DFT results

compound & symmetry & method & remark & result \\
\hline
SrGe$_{4}$O$_{9}$ & P321, No. 150 & DFT-r2SCAN & - & unit-cell volume (Z = 3) 536.3 Å³ \\
La$_{2}$TiNiO$_{6}$ & Fm$\bar{3}$m, No. 225 & DFT-PBEsol & - & unit-cell volume 464.3 Å³; number of formula units Z 4; volume per atom 11.61 Å³ \\
BaV$_{2}$H$_{6}$ & Fd$\bar{3}$m, No. 227 & DFT-r2SCAN & - & unit-cell volume 772.6 Å³; number of atoms in the cell 72 \\
In$_{7}$N$_{2}$PAs$_{4}$ & Imm2, No. 44 & optPBE-vdW & - & unit-cell volume 699.2 Å³; number of atoms in the cell 28 \\
B4N3P & Imm2 & PBE+D3(BJ) & - & unit-cell volume 168.6 Å³; number of formula units Z 2; volume per atom 10.54 Å³ \\
InAl$_{5}$PAs$_{5}$ & Pmm2, No. 25 & DFT-PBEsol & - & unit-cell volume 279.5 Å³; number of atoms in the cell 12 \\
Hf6ZrTiP2 & P4/mmm, No. 123 & SevenNet-l3i5 (machine-learned potential) & - & unit-cell volume (10 atoms) 224.5 Å³ \\
YRu$_{2}$GeSi & I4mm, No. 107 & PET-OMat-S (machine-learned potential) & - & unit-cell volume (Z = 2) 173.0 Å³; volume per atom 17.30 Å³ \\
K2RhO2F & P-3m1 & PBE0 & - & unit-cell volume (6 atoms) 83.40 Å³ \\
cubic perovskite calcium ruthenium trioxide & - & DFT (LDA) & doubtful & unit-cell volume 56.15 Å³; number of formula units Z 1 \\
half-Heusler LiMgSb & - & r2SCAN+rVV10 & - & unit-cell volume 286.2 Å³; number of atoms in the cell 12 \\
CuInSiS4 & I-4 & AM05 & - & unit-cell volume 302.5 Å³; number of formula units Z 2 \\
In$_{8}$Bi$_{4}$Se$_{3}$S & C222, No. 21 & DFT-PBEsol & - & unit-cell volume 859.8 Å³; number of formula units Z 2; volume per atom 26.87 Å³ \\
NbPt2Se4Te2 & C2/m & DFT (LDA) & - & unit-cell volume (Z = 2) 411.0 Å³ \\
SrMgCu$_{2}$Hg$_{2}$ & P$\bar{3}$m1, No. 164 & r2SCAN+SOC & - & unit-cell volume 128.6 Å³; number of formula units Z 1; volume per atom 21.43 Å³ \\
TaNbN$_{2}$ & P$\bar{3}$m1, No. 164 & DFT-PBE & - & unit-cell volume 86.61 Å³; number of formula units Z 2 \\